Calculated properties

Formula	Symmetry	Method	Result
SrPd2In	R-3m	DFT (r2SCAN)	interband contribution to ε2 at 0.5 eV 30; interband contribution to ε2 at 0.75 eV 8.3; interband contribution to ε2 at 1 eV 4.5; interband contribution to ε2 at 1.25 eV 3.4; interband contribution to ε2 at 1.5 eV 2.7; interband contribution to ε2 at 2 eV 6.2
LaAuSn	P63mc	DFT (r2SCAN)	interband contribution to ε2 at 3 eV 12; interband contribution to ε2 at 5 eV 9.5